Al1 Pd9 Ti2 (space group P4/mmm, no. 123) was studied in r2SCAN, where its ρλ product along the least favorable axis equals 33.8 ×10⁻¹⁶ Ω m².
Hf4 Pd1 Ti1 (space group P4/mmm, no. 123) was studied in r2SCAN, where its ρλ product along the least favorable axis equals 19.7 ×10⁻¹⁶ Ω m².
In5 La2 Pd4 (space group Fmmm, no. 69) was studied in r2SCAN, where its ρλ product along the least favorable axis equals 36.2 ×10⁻¹⁶ Ω m².
Within r2SCAN, Ag1 La2 Mg4 Rh1 (space group Amm2, no. 38) is found to have a ρλ product along the least favorable axis of 43.2 ×10⁻¹⁶ Ω m².
Within r2SCAN, Al3 Pt1 Ta2 (space group R-3m, no. 166) is found to have a ρλ product along the least favorable axis of 16.7 ×10⁻¹⁶ Ω m².
Au8 Cr1 (space group I4/mmm, no. 139) was studied in r2SCAN, where its ρλ product along the least favorable axis equals 13.3 ×10⁻¹⁶ Ω m² and its current spin polarization equals -7 %.
Within r2SCAN+rVV10, Cs1 Cu1 Lu1 Se3 (space group P2_1/m, no. 11) is found to have a ρλ product along the least favorable axis of 203 ×10⁻¹⁶ Ω m².
Within r2SCAN, Mg1 P2 Pt7 Sn2 (space group I4/mmm, no. 139) is found to have a ρλ product along the least favorable axis of 24.8 ×10⁻¹⁶ Ω m².
Al2 Rh5 Sn1 Y2 (space group P4/mbm, no. 127) was studied in r2SCAN, where its ρλ product along the least favorable axis equals 160 ×10⁻¹⁶ Ω m².
Within r2SCAN, Ga2 Mg1 Pt1 Sr1 (space group Imm2, no. 44) is found to have a ρλ product along the least favorable axis of 14.5 ×10⁻¹⁶ Ω m².
Within r2SCAN, Cu1 Pd4 Zn5 (space group P4/mmm, no. 123) is found to have a ρλ product along the least favorable axis of 12.3 ×10⁻¹⁶ Ω m².
Within r2SCAN, Ag1 Ba2 Ca1 (space group P4mm, no. 99) is found to have a ρλ product along the least favorable axis of 107 ×10⁻¹⁶ Ω m².
Co1 Ni1 (space group Pnma, no. 62) was studied in r2SCAN, where its ρλ product along the least favorable axis equals 7.72 ×10⁻¹⁶ Ω m² and its current spin polarization equals 60 %.
C1 Cr1 Ge1 Ti1 (space group P-3m1, no. 164) was studied in r2SCAN, where its ρλ product along the least favorable axis equals 43.4 ×10⁻¹⁶ Ω m².
Ga1 Nb9 Pt4 (space group I4/mcm, no. 140) was studied in r2SCAN, where its ρλ product along the least favorable axis equals 30.3 ×10⁻¹⁶ Ω m².
F5 O7 V6 (space group Pm, no. 6) was studied in r2SCAN+U, where its ρλ product along the least favorable axis equals 177 ×10⁻¹⁶ Ω m² and its current spin polarization equals 100 %.
Al2 Ca1 Y3 (space group Pmma, no. 51) was studied in r2SCAN, where its ρλ product along the least favorable axis equals 178 ×10⁻¹⁶ Ω m².
Ba2 In3 Sr1 (space group Cmmm, no. 65) was studied in r2SCAN, where its ρλ product along the least favorable axis equals 39.2 ×10⁻¹⁶ Ω m².
Au2 Bi2 In1 (space group P6_3/mmc, no. 194) was studied in r2SCAN+rVV10, where its ρλ product along the least favorable axis equals 20.4 ×10⁻¹⁶ Ω m².
Within r2SCAN, Au1 In1 Pd14 (space group Amm2, no. 38) is found to have a ρλ product along the least favorable axis of 15.8 ×10⁻¹⁶ Ω m² and a current spin polarization of 16 %.
Within r2SCAN, MnRuAl12 (space group Amm2) is found to have a ρλ product along the least favorable axis of 50.9 ×10⁻¹⁶ Ω m².
Within r2SCAN, Fe1 Ga1 Ni2 (space group P4/mmm, no. 123) is found to have a ρλ product along the least favorable axis of 12.5 ×10⁻¹⁶ Ω m² and a current spin polarization of 63 %.
Ca2 Fe1 Ge4 Ni3 (space group P-4m2, no. 115) was studied in r2SCAN, where its ρλ product along the least favorable axis equals 52.6 ×10⁻¹⁶ Ω m².
Within r2SCAN, Zr2OsSi2 (space group P4/mbm) is found to have a ρλ product along the least favorable axis of 50.0 ×10⁻¹⁶ Ω m².
Al4 Au2 Si1 Y1 (space group P4/nmm, no. 129) was studied in r2SCAN, where its ρλ product along the least favorable axis equals 24.5 ×10⁻¹⁶ Ω m².
Within r2SCAN, Ca4 Ge3 Pd4 (space group C2/c, no. 15) is found to have a ρλ product along the least favorable axis of 37.9 ×10⁻¹⁶ Ω m².
Within r2SCAN, Al1 Hf1 Pd1 (space group P-62c, no. 190) is found to have a ρλ product along the least favorable axis of 71.2 ×10⁻¹⁶ Ω m².
Al1 Mn8 V3 (space group P3m1, no. 156) was studied in r2SCAN, where its ρλ product along the least favorable axis equals 42.8 ×10⁻¹⁶ Ω m² and its current spin polarization equals 48 %.
Au4AlSn (space group C2/m) was studied in r2SCAN, where its ρλ product along the least favorable axis equals 15.5 ×10⁻¹⁶ Ω m².
Al2 Si2 Sr1 (space group P-3m1, no. 164) was studied in r2SCAN, where its ρλ product along the least favorable axis equals 315 ×10⁻¹⁶ Ω m².